{"compound": "orthorhombic Co4GaAl3", "space_group": "Pmmm, No. 47", "method": "GGA-PBEsol", "volume per atom [A^3/atom]": 11.3}